Computed values

* In7Ge5 (Pmm2): PET-MAD-S 1.6 (machine-learned potential) conventional cell volume 280.0 Å³, number of formula units Z 1
* stishovite (SiO2) (P42/mnm): PET-OMAD-S (machine-learned potential) cell volume (Z = 2) 47.18 Å³, volume per atom 7.864 Å³
* L10 NiFe: EAM (force field) cell volume (Z = 1) 22.67 Å³
* In₃Al₂Sb₃As₂ (Cm): DFT-PBEsol unit cell volume 590.8 Å³, number of atoms in the cell 20
* Ba₃TaTi₂O₉ (P4/mmm): DFT-PBE volume of the unit cell (Z = 1) 203.3 Å³
* Hf2Rh2In (P4/mbm): DFT-r2SCAN conventional cell volume 183.5 Å³, number of formula units Z 2
* Ta₃NbRu₄ (I4/mmm): PET-MAD-S 1.6 (machine-learned potential) volume of the conventional unit cell 253.2 Å³, number of atoms in the cell 16, volume per atom 15.82 Å³
* 1T-ZrS₂ (P3̄m1): DFT-r2SCAN unit-cell volume (3 atoms) 71.97 Å³